Simulation summary

GaBP2 (space group P3m1) by PET-OMat-S (machine-learned potential) => lowest q = 0 optical phonon frequency ν_opt (minus sign if imaginary) 123.4 cm-1
Sc2GaN3 (space group I4/mmm) by PBEsol (remark: doubtful) => lowest q = 0 optical phonon frequency ν_opt (minus sign if imaginary) 67.16 cm-1